Computed values

## R-3 MgTiO3(0001) grown on R-3c TeO3(0001)
r²SCAN+rVV10 with HSE06 band edges results
valence offset (film less substrate): -0.700 eV
conduction offset (film less substrate): 1.42 eV

## monoclinic KLiN2H4S2O6 in P21
HSE06 hybrid DFT results
electronic permittivity: 2.20
refractive index: 1.48
birefringence: 0.007
reflectance below the gap: 0.038
electronic polarisability: 12.8 Å³ per formula unit

## FeCoP in Pnma
r2SCAN meta-GGA results
shear modulus: 107 GPa
Young's modulus: 270 GPa

## Cu2InGaTe4 in Amm2
GGA-PBEsol results
energy relative to the I-42m order: 7.243 meV/atom